First-principles data

lanthanum(III) sulfide (Pnma) by B3LYP => formation energy from the elements -2.51 eV atom⁻¹; vs observed: formation enthalpy -1287 kJ/mol (orthorhombic)
BaNbO₃ (R-3m) by r2SCAN+rVV10 => formation energy from the elements -2.97 eV atom⁻¹
Ba2Au3 (R-3m) by LAK (remark: doubtful: it includes the strain energy of another functional's geometry) => formation energy from the elements -0.90 eV atom⁻¹
Ca₃Zn₃Cd (Imm2) by PBEsol => formation energy from the elements -0.23 eV atom⁻¹
C₄H₁₂Si (Pnma) by r2SCAN+rVV10 => formation energy from the elements -0.23 eV atom⁻¹
Ba2SrRuS6 (R-3) by MACE-MPA-0 (machine-learned potential) => formation energy from the elements -1.12 eV atom⁻¹
TaMoCo₅Cu (P4/mmm) by PBEsol => formation energy from the elements -0.10 eV atom⁻¹
PaTc₂Ga (P4/mmm) by r2SCAN => formation energy from the elements -0.36 eV atom⁻¹